First-principles data

Hf8Ti4OsRu3 (space group I4/mmm) by SevenNet-l3i5 (machine-learned potential) → unit cell volume (32 atoms) 586.1 Å³